Simulation summary

With r2SCAN, we obtain for RbFe4O5F (space group C2/m) a net moment of 0.00 μB/formula unit. Calculations on MoFe7 (space group P-6m2) with vdW-DF-C09 yield a magnetic moment per formula unit of 0.03 μB. With r2SCAN+U, we obtain for K3Pu(PO4)2 (space group P21/m) a total magnetic moment of 5.00 μB per formula unit. With r2SCAN, we obtain for YBiI6 (space group R3) a magnetic moment per formula unit of 0.00 μB. With r2SCAN, we obtain for KCuAl2Te4 (space group I41/acd) a magnetic moment of 0.00 μB per formula unit. With r2SCAN, we obtain for MnAgIn2Se4 (space group I-42m) (remark: another spin order may be lower) a total magnetic moment per formula unit of 4.36 μB. With r2SCAN+D4, we obtain for SbAsTe3 (space group Pnma) a net magnetic moment of 0.00 μB per formula unit. Calculations on NiV3S6 (space group C2/c) with r2SCAN yield a magnetic moment of 3.0 μB per formula unit. Calculations on AcBr2F (space group R3m) with vdW-DF-cx yield a net magnetic moment of 0.00 μB/formula unit. Calculations on Sc6C2I11 (space group P-1) with r2SCAN+rVV10 yield a magnetic moment per formula unit of 0.00 μB. With r2SCAN, we obtain for SrAgP (space group I41md) a total spin moment of 0.00 μB/formula unit. With r2SCAN, we obtain for α-germanium monotelluride a magnetic moment of 0.00 μB/formula unit. With r2SCAN, we obtain for Mg2SnF6 (space group P-31m) a total magnetic moment per formula unit of 0.00 μB. With HSE06, we obtain for Ba2HgWO6 (space group I4/m) a net moment of 0.00 μB/formula unit. With r2SCAN, we obtain for TiNi2Si2 (space group I4/mmm) (remark: the magnetic order is undecided) a total magnetic moment of 0.36 μB/formula unit. With r2SCAN, we obtain for La2RuN4 (space group I4/mmm) a net moment of 0.00 μB/formula unit. With r2SCAN, we obtain for Ca2PrRh (space group Pnma) (remark: 4f moments left out) a net moment of 0.00 μB/formula unit. With PBE, we obtain for Sr2ZrRuO6 (space group P4/mmm) (remark: another spin order may be lower) a magnetic moment of 2.05 μB/formula unit. Calculations on CICl3 (space group R3m) with r2SCAN+D4 yield a magnetic moment of 0.00 μB/formula unit. With LDA, we obtain for CoPt5 (space group P4/mmm) a magnetic moment of 2.57 μB/formula unit. With r2SCAN, we obtain for thiospinel ZnCo2S4 a net magnetic moment of 0.00 μB per formula unit. Calculations on Ba3GeSe5 (space group I4/mcm) with r2SCAN yield a net magnetic moment of 0.00 μB per formula unit. With r2SCAN, we obtain for NaVH4 (space group P4/mmm) a total magnetic moment of 0.00 μB per formula unit. Calculations on Co3Pb2 (space group R-3m) with LDA (VWN) (remark: another spin order may be lower) yield a total spin moment per formula unit of 3.40 μB.